HSE06 predicts that CuPt2W in Pmmm has a bulk modulus of 266 GPa.

r2SCAN + SOC predicts that p-type transport in calcium tetrafluoroborate in C2/m (remark: The holes are so heavy that they may hop rather than move in bands, which the calculation assumes) has a 900 K Seebeck coefficient when doped to 1e+18 carriers per cubic centimeter of 912 μV K⁻¹, a 900 K Seebeck coefficient when doped to 1e+19 carriers per cubic centimeter of 714 μV K⁻¹, a 900 K Seebeck coefficient when doped to 1e+20 carriers per cubic centimeter of 516 μV K⁻¹ and a 900 K Seebeck coefficient when doped to 1e+21 carriers per cubic centimeter of 317 μV K⁻¹.

PBEsol predicts that BiMgCs in P4/nmm has a mean atomic volume of 37 Å³ per atom.

DD-r2SCANH with spin-orbit coupling gives Li2TeCl6 in P-31m a minimum direct energy gap less the fundamental gap with the dielectric-dependent hybrid DD-r²SCANH of 0.00 eV.

r²SCAN gives HfCu4S4 in I-42m (T/K = 300) a median mean free path of heat-carrying phonons of 36 nm, a median heat-carrier speed of 2.3 km s⁻¹ and a τ_median of heat-conducting phonons of 10 ps.

r2SCAN, harmonic gives Sc4BS3 in Cmmm a r2SCAN-calculated lowest optical vibrational frequency at Γ (minus sign for imaginary modes) of 161 cm-1, a highest Γ-point phonon frequency without LO-TO splitting (r2SCAN) of 506 cm-1, an ω_min at cell-doubling q-points (r2SCAN, negative if imaginary) of 108 cm-1, a max. imag. phonon freq. (r2SCAN, listed as negative, 0 if none) of 0 cm-1, a max. phonon freq. (r2SCAN) of 523 cm-1 and a phonon DOS centroid (r2SCAN) of 267 cm-1.

HSE06 predicts that Fr4TcO5 in I4 has a maximum absolute site-projected moment within Tc spheres of 0.46 μ_B.

r²SCAN predicts that SnKRbO3 in C2/c has an E above hull of 0.0 meV atom⁻¹, an atomization energy per atom of 4.00 eV/atom, a mass density of 4.32 g/cm^3 and a formation enthalpy with spin-orbit coupling of -1.768 eV/atom.

r2SCAN+rVV10 gives P4/mmm PdHg(101) on Fm-3m Cu(110), fit 4 a work of interfacial separation of 2.45 J/m^2, a shortest interatomic distance across the interface of 2.47 angstrom and a contact potential V_c of 0.227 eV.

HISS gives Te2SeSO8 in Cm a theoretical bandgap of 5.0 eV.

r²SCAN predicts that YAg3F7 in Cm has a logarithmic volume derivative of the magnetic moment of -0.01 and a bulk modulus under hydrostatic loading of 58.4 GPa.

vdW-DF-cx gives HfAgCsF6 in P312 (+4.5% shear, axes [1-100] and [11-20]) a theoretical bandgap of 3.5 eV.